Simulation summary

## intermetallic La8Ir2Pt3 (C2/m)
DFT (r2SCAN) results
elastic constant C44: 14.1 GPa
elastic constant C55: 16.3 GPa
elastic constant C66: 19.5 GPa
elastic constant C15: 1.4 GPa
elastic constant C25: 1.8 GPa
elastic constant C35: 1.6 GPa

## LiDyGe (lithium dysprosium germanide) (P-62m)
DFT (r2SCAN) results
elastic constant C11: 116 GPa
elastic constant C12: 28.5 GPa
elastic constant C13: 39.0 GPa
elastic constant C33: 145 GPa
elastic constant C44: 66.3 GPa

## intermetallic BaPdIn2 (Cmcm)
DFT (r2SCAN) results
elastic constant C11: 89.7 GPa
elastic constant C12: 35.4 GPa
elastic constant C13: 48.3 GPa
elastic constant C22: 45.6 GPa
elastic constant C23: 26.9 GPa
elastic constant C33: 82.2 GPa

## C1 N1 Sc6 Zn2 (Fm-3m)
DFT (r2SCAN) results
elastic constant C11: 168 GPa
elastic constant C12: 75.4 GPa
elastic constant C44: 79.2 GPa

## intermetallic Tm2Ni2Al (Immm)
DFT (r2SCAN) results
elastic constant C44: 25.0 GPa
elastic constant C55: 39.6 GPa
elastic constant C66: 63.3 GPa

## Cl1 Dy1 H2 O2 (P2_1/m)
r2SCAN+rVV10 results
elastic constant C44: 42.2 GPa
elastic constant C55: 12.6 GPa
elastic constant C66: 59.6 GPa
elastic constant C15: -17.7 GPa
elastic constant C25: 9.6 GPa
elastic constant C35: -10.8 GPa

## In1 Sb1 Te3 (P2_1/m)
r2SCAN+rVV10 results
elastic constant C44: 12.0 GPa
elastic constant C55: 11.2 GPa
elastic constant C66: 21.9 GPa
elastic constant C15: -1.3 GPa
elastic constant C25: 1.3 GPa
elastic constant C35: -1.0 GPa

## La4 O30 Si4 Ti9 (C2/m)
r2SCAN+U results
elastic constant C44: 54.5 GPa
elastic constant C55: 70.1 GPa
elastic constant C66: 92.9 GPa
elastic constant C15: 1.0 GPa
elastic constant C25: 0.8 GPa
elastic constant C35: -1.5 GPa

## Ba8ZnGe2 (barium zinc germanide) (C2/m)
DFT (r2SCAN) results
elastic constant C44: 11.8 GPa
elastic constant C55: 9.0 GPa
elastic constant C66: 13.4 GPa
elastic constant C15: -2.1 GPa
elastic constant C25: -1.8 GPa
elastic constant C35: -0.9 GPa

## Al2 B1 Ca2 Fe1 O16 Si4 (P-1)
r2SCAN+U results
elastic constant C44: 84.4 GPa
elastic constant C55: 61.3 GPa
elastic constant C66: 80.4 GPa
elastic constant C14: -9.6 GPa
elastic constant C15: -0.6 GPa
elastic constant C16: -0.2 GPa

## Ca2NiGe3 (Fmmm)
DFT (r2SCAN) results
elastic constant C11: 170 GPa
elastic constant C12: 25.0 GPa
elastic constant C13: 55.6 GPa
elastic constant C22: 87.1 GPa
elastic constant C23: 24.7 GPa
elastic constant C33: 171 GPa

## Rb2SnI6 (Fm-3m)
r2SCAN+rVV10 results
elastic constant C11: 19.9 GPa
elastic constant C12: 11.9 GPa
elastic constant C44: 10.1 GPa

## intermetallic Ti2Zn2Al (Cmmm)
DFT (r2SCAN) results
elastic constant C11: 227 GPa
elastic constant C12: 75.4 GPa
elastic constant C13: 62.6 GPa
elastic constant C22: 217 GPa
elastic constant C23: 61.9 GPa
elastic constant C33: 203 GPa

## intermetallic HfZrAl (P6_3/mmc)
DFT (r2SCAN) results
elastic constant C11: 200 GPa
elastic constant C12: 97.3 GPa
elastic constant C13: 54.9 GPa
elastic constant C33: 204 GPa
elastic constant C44: 68.2 GPa

## C4H7LiO2 (P2_1/c)
r2SCAN+rVV10 results
elastic constant C44: 9.7 GPa
elastic constant C55: 8.8 GPa
elastic constant C66: 6.9 GPa
elastic constant C15: -6.4 GPa
elastic constant C25: -0.8 GPa
elastic constant C35: -1.1 GPa

## Ba1 Ge1 Se4 Sr1 (P2_1/m)
r2SCAN+rVV10 results
elastic constant C11: 60.0 GPa
elastic constant C12: 18.1 GPa
elastic constant C13: 24.1 GPa
elastic constant C22: 63.9 GPa
elastic constant C23: 15.7 GPa
elastic constant C33: 68.9 GPa

## Ge5 Sb1 Y8 (I-4)
DFT (r2SCAN) results
elastic constant C11: 141 GPa
elastic constant C12: 29.7 GPa
elastic constant C13: 35.9 GPa
elastic constant C33: 146 GPa
elastic constant C44: 36.1 GPa
elastic constant C66: 32.7 GPa

## intermetallic Ti4FeRu5 (P4/mmm)
DFT (r2SCAN) results
elastic constant C11: 425 GPa
elastic constant C12: 135 GPa
elastic constant C13: 129 GPa
elastic constant C33: 424 GPa
elastic constant C44: 95.1 GPa
elastic constant C66: 103 GPa

## intermetallic Zr6FeZn5 (Immm)
DFT (r2SCAN) results
elastic constant C44: 57.9 GPa
elastic constant C55: 26.0 GPa
elastic constant C66: 61.3 GPa

## intermetallic Sr2Pt2In3Sn (Cm)
DFT (r2SCAN) results
elastic constant C46: 0.4 GPa

## K2 O7 Te1 U1 (P2_1/c)
DFT (r2SCAN) results
elastic constant C46: 4.1 GPa

## intermetallic Hf2FePdBi2 (I-42d)
DFT (r2SCAN) results
elastic constant C11: 209 GPa
elastic constant C12: 89.7 GPa
elastic constant C13: 84.6 GPa
elastic constant C33: 219 GPa
elastic constant C44: 53.9 GPa
elastic constant C66: 47.3 GPa

## LiTiSi2O6 clinopyroxene (C2/c)
r2SCAN+U results
elastic constant C11: 173 GPa
elastic constant C12: 96.4 GPa
elastic constant C13: 62.2 GPa
elastic constant C22: 186 GPa
elastic constant C23: 76.3 GPa
elastic constant C33: 298 GPa

## Ir1 La3 N1 Se1 (P2_1/m)
r2SCAN+rVV10 results
elastic constant C46: 5.0 GPa

## O8 Te1 Ti3 (P1)
DFT (r2SCAN) results
elastic constant C44: 19.3 GPa
elastic constant C55: 21.3 GPa
elastic constant C66: 15.4 GPa
elastic constant C14: 3.7 GPa
elastic constant C15: -2.2 GPa
elastic constant C16: 4.5 GPa

## Sc3Mg2Cu3 (Immm)
DFT (r2SCAN) results
elastic constant C11: 112 GPa
elastic constant C12: 49.0 GPa
elastic constant C13: 60.0 GPa
elastic constant C22: 145 GPa
elastic constant C23: 35.3 GPa
elastic constant C33: 109 GPa

## Ti5C4O (Immm)
DFT (r2SCAN) results
elastic constant C44: 187 GPa
elastic constant C55: 188 GPa
elastic constant C66: 196 GPa

## SrPdAu11 (C2/m)
DFT (r2SCAN) results
elastic constant C46: -3.4 GPa

## PdTi2S6 (palladium titanium sulfide) (P-1)
r2SCAN+rVV10 results
elastic constant C11: 189 GPa
elastic constant C12: 14.1 GPa
elastic constant C13: 22.8 GPa
elastic constant C22: 33.1 GPa
elastic constant C23: 18.7 GPa
elastic constant C33: 123 GPa

## Ba2MgAs2 (barium magnesium arsenide) (Ibam)
r2SCAN+rVV10 results
elastic constant C44: 15.1 GPa
elastic constant C55: 20.7 GPa
elastic constant C66: 17.8 GPa

## H8 Mg7 O16 P2 (P2_1/c)
DFT (r2SCAN) results
elastic constant C44: 53.2 GPa
elastic constant C55: 48.9 GPa
elastic constant C66: 65.3 GPa
elastic constant C15: -8.6 GPa
elastic constant C25: -8.7 GPa
elastic constant C35: -19.3 GPa

## HfNbNiP (P21/m)
DFT (r2SCAN) results
elastic constant C11: 352 GPa
elastic constant C12: 141 GPa
elastic constant C13: 126 GPa
elastic constant C22: 335 GPa
elastic constant C23: 139 GPa
elastic constant C33: 293 GPa